According to r2SCAN, Hf2RhAl3 [P63/mmc, no. 194] has a Fermi-level density of states g(EF) in the presence of SOC of 0.66 per eV per atom and an atomization energy per atom with SOC of 5.42 eV per atom.
According to MACE-MPA-0 (machine-learned potential), IrRu7 [Fm-3m, no. 225] (strained +0.75% in shear between [110] and [001]) has an E_strain of 0.699 meV/atom and a shear stress component of 2.124 GPa.
At the r2SCAN level, La5Au4Ga [P4/mmm, no. 123] shows an absorptive part of the interband relative permittivity at 0.5 eV of 70, an absorptive part of the interband relative permittivity at 0.75 eV of 45, an absorptive part of the interband relative permittivity at 1 eV of 30, an absorptive part of the interband relative permittivity at 1.25 eV of 26, an absorptive part of the interband relative permittivity at 1.5 eV of 21 and an absorptive part of the interband relative permittivity at 2 eV of 18.
At the G0W0+BSE level, Li2SrI4 [C2/m, no. 12] shows a binding energy of the first direct exciton of 1.057 eV, a lowest optically allowed excitonic transition energy of 5.365 eV and a refractive index n at 589 nm with electron-hole interaction of 1.871.
At the PBEsol level, LaAg3O4 [Pm-3n] shows a compression modulus of 142 GPa.
According to PET-OMat-S (machine-learned potential), TiCuZnGa [Pmmm, no. 47] has an E_f of -0.26 eV per atom.
According to PBEsol, RbK2P [Fm-3m, no. 225] has a min. optical phonon freq. at Γ (imag. as negative) of 71.24 cm^-1 and a birefringence (ne − no) of 0.000.
According to r2SCAN, Ta2VPtN [P4/mmm, no. 123] has a R at λ = 450 nm of 52 %, a R at λ = 550 nm of 55 %, a R at λ = 633 nm of 51 % and a R at λ = 650 nm of 51 %.
According to r2SCAN, a pair of Ir_Y and Y_Ir antisite defects in YIrF6 [R-3, no. 148] (charge: 0) has a swap energy ΔE_swap for two nearby atoms of 0.33 eV.
At the r2SCAN level, NaCdPO4 [Pnma, no. 62] shows a highest polar LO phonon frequency of 1131 cm^-1.
At the PBEsol level, Hf2VRu [P4/mmm, no. 123] (remark: not the ground state) shows a stiffness matrix element C12 of 112.8 GPa, a stiffness matrix element C13 of 119.0 GPa, a stiffness matrix element C33 of 253.4 GPa, a stiffness matrix element C44 of 79.52 GPa, a max. atomic spin moment ms of 0.454 μB and a direction-averaged ωp of 5.585 eV.
According to PBEsol, CaMgN12 [F222, no. 22] has a ΘD (elastic) of 410.3 K.
At the r2SCAN level, Y3Al2Si4 [C2/m, no. 12] shows a spectral extent of optical hyperbolicity of 0.00 eV and an average interband ε₂ between 800 and 2500 nm of 44.
At the r2SCAN level, Y2Sc2AlN5 [R3m, no. 160] (uniaxially strained by -2% along [1-100]) shows a cell volume per atom of 11.9 Å³ per atom.
At the r2SCAN+rVV10 level, Cs7Fe4Te8 [Cc] shows a b-axis electron effective mass of 35 m₀ and an effective mass of electrons along the crystallographic a axis of 37 m₀.
According to HSE06, rutile GeO2 [P42/mnm] has a calculated band gap Eg of 3.82 eV. In the lab, it shows a band gap of 4.68 eV (rutile).